Calculated properties

ScSn2 (space group I41/amd) by r2SCAN -> mean ε2 of the transitions between bands from 800 to 2500 nm 50.7, mean absorption of a small sphere in water from 700 to 1350 nm 4.4 μm² per μm³, mean absorption of a small sphere in water from 400 to 700 nm 13.4 μm² per μm³
TiNb8C8 (space group P-31m) by r2SCAN -> mean ε2 of the transitions between bands from 800 to 2500 nm 59.6, mean absorption of a small sphere in water from 700 to 1350 nm 3.8 μm² per μm³, mean absorption of a small sphere in water from 400 to 700 nm 16.9 μm² per μm³
Li3Cu4CoO8 (space group C2/m) by r2SCAN -> mean ε2 of the transitions between bands from 800 to 2500 nm 6.9, mean absorption of a small sphere in water from 700 to 1350 nm 8.0 μm² per μm³, mean absorption of a small sphere in water from 400 to 700 nm 22.2 μm² per μm³
Sc2Sn7 (space group I-4m2) by r2SCAN -> mean ε2 of the transitions between bands from 800 to 2500 nm 68.1, mean absorption of a small sphere in water from 700 to 1350 nm 2.6 μm² per μm³, mean absorption of a small sphere in water from 400 to 700 nm 12.5 μm² per μm³